Simulation summary

formula, symmetry, theory, result
tetragonal Ir1 Nb3 Pt2, P4/mmm, GGA-PBEsol, volume of the unit cell (6 atoms) 94.50 Å³; volume per atom 15.75 Å³
orthorhombic Al2 Ga2 N3 P1, Fmm2, PET-OMat-S (machine-learned potential), volume of the unit cell (32 atoms) 422.9 Å³